Task: estimate the DFT (PBEsol) result for Sc27WIn6Al20 (space group Pm-3m).
Answer: shear modulus 41 GPa and elastic modulus 105 GPa